r2SCAN+rVV10 with HSE06 band edges predicts that the PbS(110)/CaPtO3(110) heterojunction has a hole barrier from PbS into CaPtO3 of 0.610 eV and an electron barrier from CaPtO3 into PbS of -2.06 eV.
r2SCAN predicts that KY3ThCoNi2C9 [Pc] has a weight gain in the first step of magnesium uptake of 43.4 %.
r2SCAN+rVV10 predicts that C15H20Cl2N2Ru [P-1, no. 2] has an E_hull of 178 meV/atom, an energy of cohesion of 4.66 eV per atom and a D_calc of 1.81 g/cm^3.
r2SCAN+rVV10 predicts that the ScTaO4(110)/MgTiO3(10-14) interface has a work of separation of 1.80 J/m^2, a minimum interfacial distance of 1.98 Å and a dipole-induced potential shift at the interface of 0.456 eV.
r2SCAN gives Pd5Si3 [C2/c, no. 15] a 11 component of the elastic stiffness tensor in Voigt notation of 254 GPa, a 12 component of the elastic stiffness tensor in Voigt notation of 132 GPa, a 13 component of the elastic stiffness tensor in Voigt notation of 133 GPa, a 22 component of the elastic stiffness tensor in Voigt notation of 217 GPa, a 23 component of the elastic stiffness tensor in Voigt notation of 158 GPa and a 33 component of the elastic stiffness tensor in Voigt notation of 237 GPa.
PBEsol on HSE06 bands+SOC gives In2AlP2As [P3m1, no. 156] a mean mobility of electrons over crystal directions at room temperature of 3111 cm²/Vs, a 300 K electron mobility parallel to the basal plane of 3187 cm²/Vs, a c-axis electron mobility at room temperature of 2958 cm²/Vs, an average in-plane electron mobility at room temperature (strain plane) of 3187 cm²/Vs, a mobility of electrons along the normal to the strained plane at room temperature of 2958 cm²/Vs and an orientation-averaged mobility of holes at room temperature of 185.7 cm²/Vs.
r2SCAN gives a Sr3SiO5(100) slab [I4/mcm, no. 140] (terminated by Sr over 2 O, from the bulk band edges) (remark: The ionisation energy lies outside the usual range, so it may be wrong) a valence band maximum below the vacuum level of 1.8 eV.
PBEsol+DMFT gives the (111) surface of Ni6In2C [Fm-3m] (4.3 Å film) a maximum PM-phase persistent d-shell moment of 0.094 μB, a largest instantaneous d-electron local moment of 1.031 μB and a quasiparticle mass renormalization of 1.417.
r2SCAN predicts that CuRhS2 [R-3m, no. 166] has an average QTAIM charge of Cu of 0.41 e, an average QTAIM charge of Rh of 0.64 e and an average QTAIM charge of S of -0.53 e.
r2SCAN+U predicts that CuMgO2 [Cmme, no. 67] has a shear modulus of elasticity of 93 GPa and an elastic modulus (E) of 235 GPa.
evGW0 predicts that C6H8N10 [P21/c, no. 14] has a calculated bandgap of 5.6 eV.
PBEsol+U gives MgWCl6 [R-3, no. 148] an average DOS within approximately ±0.2 eV of the Fermi level of 1.239 states/eV per atom.
r2SCAN+rVV10 predicts that C6H16N2O6 [P21, no. 4] has a 11 component of the elastic stiffness tensor in Voigt notation of 25.0 GPa, a 12 component of the elastic stiffness tensor in Voigt notation of 20.1 GPa, a 13 component of the elastic stiffness tensor in Voigt notation of 16.4 GPa, a 22 component of the elastic stiffness tensor in Voigt notation of 36.4 GPa, a 23 component of the elastic stiffness tensor in Voigt notation of 16.1 GPa and a 33 component of the elastic stiffness tensor in Voigt notation of 36.5 GPa.
r2SCAN predicts that a ThCr2Si2-type BaCo2As2(001) slab (terminated by a half-occupied layer of Ba over As) has an isotropic surface stress f (tensile positive) of 0.8 N/m.
PET-OMAD-S (machine-learned potential) predicts that LaCuPb [P63mc, no. 186] (on the lattice of LaAgPb) (remark: without LO-TO splitting) has a highest phonon wavenumber at q = 0 (without LO–TO splitting) of 123 cm-1.
r2SCAN+rVV10 gives Y6Si2SbSe3 [C2/m, no. 12] a plasma frequency ωp of 3.09 eV, a root mean square (RMS) electron velocity on the Fermi surface of 7.10 ×10⁵ m/s, an electrical resistivity times electron MFP of 37.7 ×10⁻¹⁶ Ω m², a plasma frequency along the direction where it is lowest of 2.64 eV, a largest principal plasma frequency of 3.44 eV and a resistivity–mean free path product along the best axis of 31.8 ×10⁻¹⁶ Ω m².
r2SCAN gives K2Pu3O8(TeO3)2 [P-1, no. 2] a conduction-band effective mass of 22.00 m_0.
PBEsol+DMFT gives Nb2VS2Se4 [P3m1] a maximum PM-phase persistent d-shell moment of 0.621 μB, a largest instantaneous d-electron local moment of 1.867 μB and a quasiparticle mass renormalization of 1.339.
r2SCAN+SOC gives C12H8B2I2 [C2/m, no. 12] a spin splitting of the valence band of 0.00 meV, a VB spin-splitting coefficient α of 0.00 eV Å, a spin splitting ΔCB of 0.00 meV and a conduction-band spin-splitting coefficient α of 0.00 eV Å.
r2SCAN gives Y4IrIn [F-43m] a volume per atom of 27 Å^3/atom.
r2SCAN+rVV10 gives AsTeSe3 [P21/m, no. 11] an EF-referenced center of mass of the occupied Te 5p partial DOS of -4.04 eV, a Se 4p electron count per atom (filled states) of 4.3 and an EF-referenced center of mass of the occupied Se 4p partial DOS of -3.04 eV.
PBEsol predicts that MgZn4SSe4 [R3m] (at 3 GPa) has a volume per atom of 21 Å^3/atom.
r2SCAN+rVV10 with HSE06 band edges gives the YOF(0001)/Ca4Sb2O(001) heterojunction a hole barrier from YOF into Ca4Sb2O of -4.21 eV and an electron barrier from Ca4Sb2O into YOF of 1.09 eV.
r2SCAN+rVV10 gives Cs3BiU2S9 [P-3m1, no. 164] a Bader volume averaged over Cs sites of 34.9 Å^3, a Bader volume averaged over Bi sites of 21.1 Å^3, a Bader volume averaged over U sites of 17.5 Å^3 and a Bader volume averaged over S sites of 30.0 Å^3.